| compound | symmetry | method | result |
|---|---|---|---|
| RbMo3S3 | P63/m | DFT (r2SCAN) | ratio of the second-largest to the largest principal plasma energy 0.01; mean interband contribution to Im ε between 800 and 2500 nm 0.1; volume-normalized absorption cross-section of a small spherical particle in water, averaged over λ = 700–1350 nm 0.9 μm² per μm³; volume-normalized absorption cross-section of a small spherical particle in water, averaged over λ = 400–700 nm 4.8 μm² per μm³ |
| CuZnS4 | P21/c | DFT (r2SCAN) | ratio of the second-largest to the largest principal plasma energy 0.89; a* − b* 4 |